Simulation summary

We ran DFT-HSE06 on a chlorine substitutional on sulfur (Cl_{S}) in orthorhombic perovskite calcium hafnium sulfide (Wyck. 4c, x/a = 0.47, y/b = 0.25, z/c = 0.62) and found that its trap level Et − Ev (+/0) is 2.34 eV and its trap depth Ec − Et (+/0) is 0.00 eV.

When K3Tl3PbO8 (R-3m) is calculated with DFT-r2SCAN, the mean Bader atomic volume of potassium is 19.0 Å^3, the mean Bader atomic volume of thallium is 16.6 Å^3, the mean Bader atomic volume of lead is 14.2 Å^3 and the mean Bader atomic volume of oxygen is 15.4 Å^3.

When SrFe4P12 (Im-3) is calculated with DFT-r2SCAN, the unscreened Drude ħω_p is 1.37 eV, the first (lowest) plasmon energy is 19.44 eV, the solar absorptance at zero transmittance is 59 %, the visible light transmittance of a 10 nm film is 31 % and the average interband dielectric loss factor ε″ over the 800–2500 nm band is 9.5.

We ran DFT-r2SCAN on La2Au5Ge3 (Ibam) and found that its mean atomic volume is 21.3 Å³/atom.

We ran r2SCAN+U and HSE06 on ZnFeRhO4 (Imma) and found that its frequency of the strongest IR mode is 516 1/cm, its intensity of the strongest IR band is 774 km/mol, its total IR intensity is 4409 km/mol and its ωLO,max is 653 1/cm.

When Rh4Zn (I4/m) is calculated with DFT-r2SCAN, the C11 is 360 GPa, the C12 is 175 GPa, the C13 is 192 GPa, the C33 is 341 GPa, the C44 is 146 GPa and the C66 is 135 GPa.

When Ga5Ge3 (C2/m) is calculated with DFT-r2SCAN, the mean atomic volume is 20.9 Å³/atom.

When Lu3AlO6 (R-3) is calculated with DFT-r2SCAN, the bulk modulus K is 177 GPa.

When Sr2Ru2NiIrAs4 (C222) (-3.6% biaxial strain parallel to (010)) is calculated with DFT-r2SCAN, the frequency of the lowest Γ-point optical mode (negative values denote imaginary frequencies) is 16.62 1/cm.

We ran DFT-r2SCAN on CaAuCd (Pnma) and found that its C44 is 33.0 GPa, its C55 is 18.9 GPa and its C66 is 29.0 GPa.

When Sn vacancy in Ag2BeSnSe4 (I-4) (in the growth that favours it most) is calculated with r2SCAN+rVV10 with HSE06 band edges, the formation energy with the Fermi level at midgap is 2.28 eV.

When ThRuIn (C2/m) is calculated with DFT-r2SCAN, the Vzz at the Th nucleus is 43.5 ×10²¹ V/m², the (Vxx − Vyy)/Vzz at the Th site is 0.05, the Th quadrupolar coupling constant CQ (absolute value) is 3272 MHz, the position of the highest-frequency peak in the thorium NQR spectrum is 981 MHz, the Vzz at the Ru nucleus is 19.9 ×10²¹ V/m² and the (Vxx − Vyy)/Vzz at the Ru site is 0.56.